Al2KRbH8 (space group Cmmm) was studied in SevenNet-0 (machine-learned potential) (remark: doubtful), where its unit-cell volume equals 306.4 Å³ and its number of formula units Z equals 2.